Calculated properties

Ag2Pt3O8 (C2/m, no. 12); r2SCAN; magnetic moment per atom 0.2 μ_B/atom